DFT results

1. YNi2(100) [Fd-3m]/TaC(100) [Fm-3m] stack: r2SCAN+rVV10 work of separation 2.94 J/m², shortest distance across 2.00 Å, contact potential 0.375 eV
2. Au(111) [Fm-3m]/BaSi2O5(100) [Pnma] stack: r2SCAN+rVV10 (remark: this method failed a lab check: work of separation) work of separation 0.371 J/m²
3. YCrO3(001) [Pnma]/GaP(110) [F-43m] stack: r2SCAN+rVV10 work of separation 1.58 J/m², shortest distance across 1.97 Å, interface dipole -1.14 eV
4. MoSi2(001) [I4/mmm]/In2Si2O7(110) [C2/m] stack, lattice match 2: r2SCAN+rVV10 (remark: this method failed a lab check: work of separation) work of separation 1.69 J/m²
5. P21/m ZrTe3(001) on Fm-3m Pd(111): r2SCAN+rVV10 work of separation 1.85 J/m², shortest distance across 2.58 Å, contact potential -0.42 eV
6. P42/mnm MoO2(001) on Fm-3m TiC(100): r2SCAN+rVV10 work of separation 1.67 J/m², shortest distance across 1.97 Å, contact potential -0.201 eV
7. I4/mmm SrO2(001) on I4/mmm BaO2(001): r2SCAN+rVV10 work of separation 0.434 J/m², shortest distance across 2.56 Å, interface dipole 0.0374 eV
8. KCl(100) [Fm-3m]/RbH(100) [Fm-3m] stack: r2SCAN+rVV10 work of separation 0.155 J/m², shortest distance across 3.17 Å, interface dipole 0.0674 eV